Calculated properties

When a CaZrxSn1−xO3 (x = 0.5)/K0.5Ag0.5Ta0.5Sb0.5O3 heterostructure on K0.5Ag0.5Ta0.5Sb0.5O3(001) is calculated with a dielectric-dependent hybrid + spin-orbit coupling (remark: this method failed a lab check: barrier for electrons), the electron barrier from CaZr0.5Sn0.5O3 into K0.5Ag0.5Ta0.5Sb0.5O3 is -1.482 eV.

When RuCoSi in P4/nmm (-1.5% biaxial strain in the (001) plane) is calculated with PBEsol, the total magnetic moment per atom is 0.2 μB per atom.

We ran r2SCAN on In2Ga4P5Sb in Cm and found that its lattice parameter a is 13.35 angstrom, its unit-cell edge length b is 4.032 angstrom and its length of lattice vector c is 11.47 angstrom.

We ran r2SCAN on Hf3GeAs2 in Immm and found that its small-sphere absorption in water over the 400–700 nm range is 12 μm²/μm³ and its small-sphere absorption in water over the 700–1350 nm range is 11 μm²/μm³.

When RbTl3In2Br6 in C2/m is calculated with r²SCAN+rVV10, the energy offset between the first and second valence bands is 0.28 eV.

When MnCo5Ga4(110) in P4/mmm (6.0 Å film) is calculated with HSE06, the DOS near E_F (about ±0.2 eV) is 0.215 states/eV per atom, the spin polarization ratio near the Fermi energy is 17.08 % and the maximum site-projected spin moment is 3.954 μ_B.

We ran r²SCAN+rVV10 on CsHgAuSe2 in Cmme and found that its energy above the hull (EAH) is 1 meV/atom, its cohesion energy is 2.79 eV atom⁻¹, its theoretical density is 7.47 g/cm3 and its E_form (SOC) is -0.637 eV atom⁻¹.

When Sc2ZnO4 in R3m is calculated with HSE06, the calculated electronic band gap is 4.5 eV.

We ran PBEsol on Na5AgAs2S8 in Pm and found that its calculated electronic band gap is 1.6 eV.

We ran r2SCAN on Ca4MgAg in P4/mmm (remark: metallic, and in good metals electrons carry most of the heat) and found that its electronic thermal conductivity from the Wiedemann–Franz law at 300 K is 53 W/(m·K), its B/G is 1.97, its longitudinal elastic wave velocity (v_l) is 4.12 km s⁻¹, its sound velocity v_T (shear mode) is 2.27 km s⁻¹, its average sound velocity is 2.52 km s⁻¹, its Debye temperature (Θ_D) is 234 K and its minimum lattice thermal conductivity κ_min is 0.47 W/(m·K).

We ran GAM on a neutral C vacancy in TiTa2AlC2 in P6_3/mmc (48-atom cell) and found that its DOS near E_F (about ±0.4 eV) is 0.289 states/eV per atom.

When 4H-SiC with an a-La0.9Ti0.1O1.55 overlayer is calculated with r²SCAN with hybrid band edges (remark: a learned potential made the glass), the VBO (barrier for holes) is 1.935 eV.

When ScTi3CoPd11 in Amm2 (double counting: fixed, bands: pbesol, kelvin: 600) is calculated with PBEsol+DMFT at 600 K with a fixed double counting, the minimum of the magnetic-ion character at the VBM and at the CBM (DMFT, 0 if gapless or if the gap is set by a wide band) is 0.00 %.

When Pd8Cu in I4/mmm is calculated with r2SCAN, the bulk modulus B_0 is 177 GPa.

When K3Zn2HF6 in I4/mmm is calculated with r²SCAN + spin-orbit coupling, the VB spin splitting is 0.00 meV, the k-linear spin-splitting coefficient of the valence band is 0.00 eV Å, the spin splitting of the conduction band is 0.00 meV and the CB spin-splitting coefficient α is 0.00 eV Å.

When Gd3Zn11(001) in Immm (terminated by Gd over 2 Zn) is calculated with r2SCAN, the isotropic surface stress f (tensile positive) is 0.9 N/m.

We ran rVV10+SOC on RuCo4 in I4/m and found that its total magnetic moment per atom is 0.7 μB per atom.

We ran r²SCAN+U on Ca2BiCrO6 in P2_1/m (at 600 K) and found that its 50% quantile of the κ_L-weighted phonon frequency distribution is 61 cm-1 and its 90% quantile of the κ_L-weighted phonon frequency distribution is 275 cm-1.

We ran DD-r²SCANH on MgCd3Zn2Se6 in P3m1 (+2.4% biaxial strain in the (11-20) plane) and found that its calculated electronic band gap is 2.0 eV.

In the lab, SiO2 (phase not stated) shows a band gap of 9.0 eV (300 K). We ran r2SCAN on SiO2 in P61 and found that its calculated electronic band gap is 6.4 eV.

When CrFe4Rh5 in P4/mmm is calculated with r2SCAN, the Cr-3d N(E_F) per eV per Cr atom is 0.92, the Fe-3d N(E_F) per eV per Fe atom is 1.00 and the Rh-4d N(E_F) per eV per Rh atom is 0.28.

We ran r²SCAN+U on CaCoGe2O6 in C2/c and found that its Co NQCC (absolute value) is 95.8 MHz, its maximum cobalt nuclear quadrupole resonance (NQR) frequency is 19.5 MHz, its electric field gradient V_zz at Ge is -11.3 ×10²¹ V/m², its Ge quadrupolar asymmetry parameter η_Q is 0.59, its Ge NQCC (absolute value) is 53.4 MHz and its maximum germanium nuclear quadrupole resonance (NQR) frequency is 8.64 MHz.

We ran r²SCAN+rVV10 on Rb2PdSe2 in Immm (at 300 K) and found that its κ_L along a is 4.3 W/(m·K), its κ_L along b is 1.6 W/(m·K) and its κ_L along c is 1.6 W/(m·K).

When Ni2RuRh3 in Fddd is calculated with r²SCAN + spin-orbit coupling, the magnetocrystalline anisotropy energy per unit volume is 0.62 MJ/m³, the anisotropy energy E_ani is 0.099 meV per magnetic atom, the magnetic anisotropy field H_K is 4.2 T, the κ (magnetic hardness) is 2.40, the theoretical maximum energy product is 27 kJ/m³ and the spin part of the magnetisation is 0.37 T.

We ran PET-OMat-S (machine-learned potential) on BeCd3Te3S in Cm (remark: without LO-TO splitting) and found that its ω_max(Γ) is 493 cm-1.

When the (110) surface of Mn5Sn7 in I4mm (ending in Sn over 2 Sn and, on the other side, ending in 2 Mn over MnSn3) is calculated with r2SCAN, the average surface energy of the two slab faces is 0.78 J m-2 and the isotropic part of the mean tensile surface stress is 0.3 N/m.

We ran r²SCAN+rVV10 on Ag(111) on rock salt-structured CaO(001) and found that its interface spacing is 2.83 angstrom.

When BiCuSF2 in Cmcm is calculated with r2SCAN, the energy above the hull (EAH) is 72 meV/atom, the cohesion energy is 3.64 eV atom⁻¹, the theoretical density is 6.43 g/cm3 and the E_form (SOC) is -1.368 eV atom⁻¹.

When Ba2ZnGa7 in P-4m2 is calculated with r2SCAN, the stiffness coefficient c11 is 91.0 GPa, the stiffness coefficient c12 is 30.1 GPa, the stiffness coefficient c13 is 38.3 GPa, the stiffness coefficient c33 is 91.5 GPa, the stiffness coefficient c44 is 38.3 GPa and the stiffness coefficient c66 is 38.1 GPa.

When ordered CdSe0.5Te0.5 in R3m (-2% uniaxial strain along [0001]) is calculated with TASK, the calculated minimum vertical band gap is 1.513 eV.

We ran r²SCAN+rVV10 on Os(0001) on La-terminated X1 oxyorthosilicate-structured La2SiO5(010) (remark: this method failed a lab check: a work of adhesion's change between two substrates) and found that its separation work is 1.11 J m-2, its work of adhesion (lesser of the work of separation and twice the metal surface energy) is 1.11 J m-2 and its equilibrium wetting angle θ_eq is 134 degrees.

We ran r²SCAN + spin-orbit coupling on Sr2MgSb2 in Cmc2_1 (remark: The undoped crystal's own electrons and holes change the coefficient by 10 μV/K or more up to 10¹⁸ per cm³ at 900 K, and the second set's often at heavier doping and lower temperature too. Those values hang on the gap, and on giving electrons and holes the same relaxation time. r2SCAN usually makes a gap too narrow. HSE06 gives these bands a gap of 1.17 eV) and found that its Seebeck coefficient along a at zero doping and T = 600 K is -591 μV/K, its Seebeck coefficient along a at zero doping and T = 900 K is -426 μV/K, its undoped b-axis Seebeck coefficient at 900 K is 34 μV/K, its Seebeck coefficient along c at zero doping and T = 600 K is 128 μV/K and its Seebeck coefficient along c at zero doping and T = 900 K is 69 μV/K.